Simulation summary

Compound & Symmetry & System & Theory & Remark & Result \\
\hline
Pd4Sn3 & I4/mmm & - & DFT-r2SCAN & - & ρλ figure of merit along the worst transport axis 29.7 ×10⁻¹⁶ Ω m² \\
RbMoH$_{2}$Cl$_{8}$ & P-1 & - & r²SCAN+U+rVV10 & - & energy above the convex hull 32 meV atom⁻¹; crystallographic density D$_{x}$ 2.53 g/cm³ \\
ZrCrN & P4/nmm & - & DFT-PBEsol & - & lowest zone-center optical phonon frequency (negative if imaginary) 128.4 1/cm \\
hexagonal lanthanum oxide & - & lanthanum-site vacancy (VLa) & DFT-HSE06 & further charges may be stable & (2+/3+) triple donor level above the valence band 0.32 eV; (2+/3+) triple donor level below the conduction band 4.96 eV; (+/2+) double donor level above the valence band 0.83 eV; (+/2+) double donor level below the conduction band 4.45 eV; (-/+) transition level above the valence band 1.18 eV; (-/+) transition level below the conduction band 4.09 eV \\
CaWO$_{4}$ (calcium tungstate) & I4$_{1}$/a & niobium atom occupying a tungsten lattice site (NbW) & r²SCAN with HSE06 band edges & further charges may be stable & (-/0) acceptor level above the valence band 1.48 eV; (-/0) acceptor level below the conduction band 4.20 eV \\
layered perovskite lanthanum dititanate (001) & P2$_{1}$ & outermost layer O, subsurface O, La, O, O and La & DFT-r2SCAN & - & surface energy γ 0.68 J/m^2 \\
Nd4Cu3Sb8 & P-42m & - & DFT-r2SCAN & - & crystallographic density D$_{x}$ 7.60 g/cm³; formation energy with respect to competing phases -1 meV atom⁻¹; density of states at the Fermi level 0.29 per eV per atom \\
CuGeO$_{3}$ (copper germanate) & R-3 & neutral copper-site vacancy (VCu), Cu-rich & DFT-r2SCAN & - & defect formation energy 3.73 eV \\